crystal  space group  case  theory  remark  result
Ni₄SrC  No. 191  -  DFT-r2SCAN  -  Drude plasma energy ħΩ_p 1.93 eV; rms band velocity at the Fermi level 1.82 ×10⁵ m/s; ρλ 28.4 ×10⁻¹⁶ Ω m²; minimum unscreened plasma frequency 1.82 eV; largest principal value of ωp 2.12 eV; ρ × λ (best axis) 22.6 ×10⁻¹⁶ Ω m²
AgPd2Te6  C2/m  -  r2SCAN+rVV10  -  Drude plasma energy ħΩ_p 3.41 eV; rms band velocity at the Fermi level 5.26 ×10⁵ m/s; ρλ 24.3 ×10⁻¹⁶ Ω m²; minimum unscreened plasma frequency 1.90 eV; largest principal value of ωp 4.53 eV; ρ × λ (best axis) 15.5 ×10⁻¹⁶ Ω m²
perovskite FeMn₂SbO₆  -  -  r2SCAN+U  without LO-TO splitting  highest Γ-point phonon frequency 707 1/cm
bixbyite In₂O₃  -  F interstitial next to a Zn substitutional on In (Fᵢ–Zn_{In})  DFT-HSE06  Zn_In–F_i(+1) can rearrange into a lower defect; Zn_In–F_i can rearrange into a lower defect; the host may rearrange around Zn_In(+1); F_i can rearrange into a lower defect  pair binding energy (Zn_{In}[+] + Fᵢ[0] -> (Zn_{In}–Fᵢ)[+], positive = bound) 0.26 eV
Ca3Ag7Al2  R-3m  -  DFT-r2SCAN  -  optical reflectivity R at 450 nm 72 %; optical reflectivity R at 550 nm 77 %; optical reflectivity R at 633 nm 77 %; optical reflectivity R at 650 nm 76 %
PtCaP  No. 26  conduction-band electrons  HSE06 with spin–orbit coupling  -  Seebeck coefficient at 600 K and a carrier concentration of 1e+18 cm⁻³ -22 uV/K; Seebeck coefficient at 600 K and a carrier concentration of 1e+19 cm⁻³ -38 uV/K; Seebeck coefficient at 600 K and a carrier concentration of 1e+20 cm⁻³ -125 uV/K; Seebeck coefficient at 600 K and a carrier concentration of 1e+21 cm⁻³ -61 uV/K
amorphous In91Sn9 oxide  -  -  r2SCAN+rVV10  a learned potential made the glass  ⟨Z*⟩ of In 3.27 e; ⟨Z*⟩ of O -2.16 e; ⟨Z*⟩ of Sn 4.01 e
CaPdF4  I4/mcm  -  DFT-r2SCAN  -  average frequency weighted by the Ca partial VDOS 217 1/cm; average frequency weighted by the Pd partial VDOS 192 1/cm; average frequency weighted by the F partial VDOS 298 1/cm